DFT results

* Sr2CdBiSb (space group Cmc21): PET-OMat-S (machine-learned potential) unit cell volume 705.7 Å³, number of atoms in the cell 20
* RbAgAu4 (space group Cmmm): r²SCAN unit cell volume 265.7 Å³, number of atoms in the cell 12
* CuAgIn2Se4 (space group I-4): r²SCAN unit cell volume 420.1 Å³, number of formula units Z 2
* MnB (space group No. 63): r²SCAN unit cell volume (Z = 4) 66.72 Å³
* MgCdCl₂ (space group No. 12): r2SCAN+rVV10 unit cell volume 202.0 Å³, number of atoms in the cell 8, volume per atom 25.25 Å³
* BNO4 (space group I-4): SevenNet-0+D3(BJ) (machine-learned potential) unit cell volume (Z = 2) 102.5 Å³
* ZnIn₃N₄ (space group No. 215): r²SCAN unit cell volume (Z = 1) 117.2 Å³
* GaScO₃ (space group No. 161): r²SCAN unit cell volume (hexagonal axes) 320.6 Å³, number of atoms in the cell 30